Calculated properties

Ca3Ag2Zn4 in C2/m was studied in r2SCAN, where its energy above hull equals 29 meV/atom, its cohesive energy equals 2.26 eV/atom, its states at Fermi level equals 0.57 per eV per atom, its unenhanced Sommerfeld coefficient equals 12.06 mJ/(mol K²) and its density equals 4.96 g/cm³.